First-principles data

1. CrNbF6 in I4/mmm, no. 139: r²SCAN+U magnitude of CQ(Nb) 37.9 MHz, highest Nb NQR frequency 6.31 MHz
2. Ba(SH)2 in P-3m1, no. 164: r²SCAN+rVV10 magnitude of CQ(H) 0.157 MHz, highest H NQR frequency 0.118 MHz, principal EFG component Vzz at the S site 16.8 ×10²¹ V/m², (Vxx − Vyy)/Vzz at the S site 0.00, magnitude of CQ(S) 28.2 MHz, highest S NQR frequency 14.1 MHz
3. RbOsOCl4 in C2/m, no. 12: r²SCAN+rVV10 magnitude of CQ(O) 3.40 MHz, highest O NQR frequency 1.02 MHz
4. HfGe in P63/mmc: DFT (r2SCAN) magnitude of CQ(Ge) 64.8 MHz, highest Ge NQR frequency 10.8 MHz
5. Cu2ZnSiSe2S2 in C2: DFT (r2SCAN) magnitude of CQ(Zn) 8.63 MHz, highest Zn NQR frequency 2.59 MHz, principal EFG component Vzz at the Si site 0.21 ×10²¹ V/m², (Vxx − Vyy)/Vzz at the Si site 0.47, principal EFG component Vzz at the Se site 23.9 ×10²¹ V/m², (Vxx − Vyy)/Vzz at the Se site 0.41
6. La4CoBi in C2/m, no. 12: DFT (r2SCAN) magnitude of CQ(Bi) 189 MHz, highest Bi NQR frequency 31.1 MHz
7. YScMgZn in P4mm: DFT (r2SCAN) magnitude of CQ(Zn) 1.86 MHz, highest Zn NQR frequency 0.559 MHz
8. LaHfPd4Al2 in P-6m2, no. 187: DFT (r2SCAN) magnitude of CQ(Hf) 1240 MHz, highest Hf NQR frequency 266 MHz, principal EFG component Vzz at the Al site 3.63 ×10²¹ V/m², (Vxx − Vyy)/Vzz at the Al site 0.00, magnitude of CQ(Al) 12.9 MHz, highest Al NQR frequency 3.86 MHz
9. ScPd7Sb2 in I4/mmm: DFT (r2SCAN) magnitude of CQ(Sb) 97.2 MHz, highest Sb NQR frequency 29.2 MHz
10. EuBrCl in Pnma, no. 62: r²SCAN+rVV10 magnitude of CQ(Br) 41.1 MHz, highest Br NQR frequency 20.5 MHz, principal EFG component Vzz at the Cl site 2.43 ×10²¹ V/m², (Vxx − Vyy)/Vzz at the Cl site 0.15, magnitude of CQ(Cl) 4.80 MHz, highest Cl NQR frequency 2.41 MHz
11. Sc2TaAl9 in P4/mmm, no. 123: DFT (r2SCAN) magnitude of CQ(Ta) 595 MHz, highest Ta NQR frequency 127 MHz
12. SrPdPtGe2 in I-4m2, no. 119: DFT (r2SCAN) magnitude of CQ(Pd) 52.0 MHz, highest Pd NQR frequency 15.6 MHz, principal EFG component Vzz at the Ge site 6.19 ×10²¹ V/m², (Vxx − Vyy)/Vzz at the Ge site 0.19, magnitude of CQ(Ge) 29.3 MHz, highest Ge NQR frequency 4.87 MHz
13. Ca3NiIn3Sn2 in P-62m, no. 189: DFT (r2SCAN) magnitude of CQ(Ni) 16.9 MHz, highest Ni NQR frequency 8.44 MHz, principal EFG component Vzz at the In site -9.39 ×10²¹ V/m², (Vxx − Vyy)/Vzz at the In site 0.05, magnitude of CQ(In) 175 MHz, highest In NQR frequency 29.2 MHz
14. CsSr2Cr2F11 in I4/mmm, no. 139: r²SCAN+U magnitude of CQ(Sr) 2.22 MHz, highest Sr NQR frequency 0.370 MHz, principal EFG component Vzz at the Cr site 0.92 ×10²¹ V/m², (Vxx − Vyy)/Vzz at the Cr site 0.00, magnitude of CQ(Cr) 3.32 MHz, highest Cr NQR frequency 1.66 MHz
15. V2CrAs4 in C2/m, no. 12: DFT (r2SCAN) magnitude of CQ(Cr) 3.32 MHz, highest Cr NQR frequency 1.70 MHz
16. TiVC2 in R-3m, no. 166: DFT (r2SCAN) magnitude of CQ(V) 1.73 MHz, highest V NQR frequency 0.371 MHz, principal EFG component Vzz at the C site -0.12 ×10²¹ V/m², (Vxx − Vyy)/Vzz at the C site 0.00
17. AuScGeS3 in Cmcm, no. 63: DFT (r2SCAN) magnitude of CQ(Ge) 39.3 MHz, highest Ge NQR frequency 6.46 MHz
18. RbAuH2 in I4/mcm, no. 140: DFT (r2SCAN) magnitude of CQ(H) 0.074 MHz, highest H NQR frequency 0.056 MHz
19. Sr2Zn3Al2 in C2/m, no. 12: DFT (r2SCAN) magnitude of CQ(Al) 3.94 MHz, highest Al NQR frequency 1.07 MHz
20. Sc2TiPt2In3 in Amm2, no. 38: DFT (r2SCAN) magnitude of CQ(Ti) 18.4 MHz, highest Ti NQR frequency 3.90 MHz
21. C32H30Mn2N2O10 in P-1, no. 2: r²SCAN+rVV10 magnitude of CQ(Mn) 25.5 MHz, highest Mn NQR frequency 7.08 MHz
22. La2MnAgC in P4/mmm, no. 123: DFT (r2SCAN) magnitude of CQ(Mn) 158 MHz, highest Mn NQR frequency 47.5 MHz, principal EFG component Vzz at the Ag site 1.46 ×10²¹ V/m², (Vxx − Vyy)/Vzz at the Ag site 0.00, principal EFG component Vzz at the C site -1.33 ×10²¹ V/m², (Vxx − Vyy)/Vzz at the C site 0.00
23. Mg2MnN3 in Cmc2_1, no. 36: DFT (r2SCAN) magnitude of CQ(Mn) 21.2 MHz, highest Mn NQR frequency 6.27 MHz
24. Ca3Mn2V3O12 in Ia-3d, no. 230: r²SCAN+U magnitude of CQ(Mn) 0.486 MHz, highest Mn NQR frequency 0.146 MHz, principal EFG component Vzz at the V site -1.13 ×10²¹ V/m², (Vxx − Vyy)/Vzz at the V site 0.00, magnitude of CQ(V) 1.42 MHz, highest V NQR frequency 0.305 MHz